Calculated properties

HSE06 run on Mg4CdHgS6 (space group P2/m) finished: volume of the conventional unit cell = 223.6 Å³, number of atoms in the cell = 12
r²SCAN run on Nb₂GaN (space group P6₃/mmc) finished: volume of the conventional unit cell (Z = 2) = 110.6 Å³
r²SCAN run on RbLiZnBr₄ (space group I4̄) finished: volume of the conventional unit cell = 465.4 Å³, number of formula units Z = 2, volume per atom = 33.24 Å³
r2SCAN+rVV10 run on Li₅Fe₂N₄ (space group I222) finished: volume of the conventional unit cell = 208.8 Å³, number of formula units Z = 2
PBEsol run on SrS₃ (space group P4̄2₁m) finished: volume of the conventional unit cell (Z = 2) = 170.9 Å³
PBEsol run on La2AlSi (space group Amm2) finished: volume of the conventional unit cell = 419.5 Å³, number of formula units Z = 4
HISS run on Ni3IrCo4 (space group C222) (remark: doubtful: the cell isn't fully relaxed) finished: volume of the conventional unit cell = 199.9 Å³, number of atoms in the cell = 16
r²SCAN run on Sr₃Mn₄Ni₂P₆ (space group I4/mmm) finished: volume of the conventional unit cell (Z = 2) = 562.2 Å³
PET-OMAD-S (machine-learned potential) run on HfMoN (space group P3m1) finished: volume of the conventional unit cell (3 atoms) = 40.07 Å³
r2SCAN+D4 run on orthorhombic Bi₂Se₃ finished: volume of the conventional unit cell (20 atoms) = 575.2 Å³
r²SCAN run on LaScPt₂ (space group Cmcm) finished: volume of the conventional unit cell = 341.8 Å³, number of formula units Z = 4, volume per atom = 21.36 Å³
PBEsol run on Fe2CoNiGe8 (space group Immm) finished: volume of the conventional unit cell (24 atoms) = 394.4 Å³